* BaCuGdTe3 (space group Cmcm), temp. 600 K: r²SCAN+rVV10 lattice thermal conductivity κL in the a direction 1.2 W/mK, b-axis lattice thermal conductivity 0.51 W/mK, κL along c 0.67 W/mK
* CuPt2W (space group P4/mmm), under biaxial strain of +0.75% in the (100) plane: TM calculated band-gap energy 0.0 eV
* Cl6CrInRb (space group C2): r²SCAN+U+rVV10 mh* (∥ a) 23 m_e
* InMg6Sn (space group P4/mmm): r2SCAN elastic constant C11 82.7 GPa, elastic constant C12 28.5 GPa, elastic constant C13 27.2 GPa, elastic constant C33 86.8 GPa, elastic constant C44 24.1 GPa, elastic constant C66 24.3 GPa
* KSbSnTe3 (space group P2_1/m), 119Sn Mössbauer effect: r²SCAN+rVV10 Sn isomer shift relative to CaSnO3 or SnO2 2.80 mm/s, QS(Sn) 0.79 mm/s, EFG Vzz (Sn) -9.53 ×10²¹ V/m², EFG asymmetry parameter η at the Sn site 0.01
* CaFe2O4-type Al2MgO4: HSE06 BTE-calculated a-axis lattice thermal conductivity κL at room temperature at the HSE06 level 5.71 W/mK, κL along b at room temperature (BTE, HSE06) 15.50 W/mK, HSE06 κph(300 K) along the crystallographic c axis from the Peierls–Boltzmann equation 5.95 W/mK, phonon mean free path at 50% cumulative lattice thermal conductivity at room temperature (BTE, HSE06) 10.0 nm, average lattice thermal conductivity without isotope scattering at room temperature from the Boltzmann transport equation using HSE06 9.14 W/mK, four-phonon scattering rate normalized to the total rate for heat-carrying phonons at room temperature (BTE at the HSE06 level) 11.2 %; vs measured: Al2MgO4 (spinel, Fd-3m): thermal conductivity 14.6 W/(m K) (300 K), thermal conductivity 15.1 W/(m K) (ceramic)
* AgO3P (space group P2_1/c), H interstitial (H_i): HSE06 (+/−) transition level above the valence band 2.87 eV, (+/−) transition level below the conduction band 0.96 eV
* AgCu(SO4)2 (space group R-3): r²SCAN shifted to the HSE06 gap long-wavelength refractive index 2.51, electronic dielectric constant 6.31, refractive index at a wavelength of 589 nm 1.93, double refraction at long wavelengths 0.262, birefringence at 589 nm 0.417, optical absorption edge at 1 μm⁻¹ (direct transitions only) 1.40 eV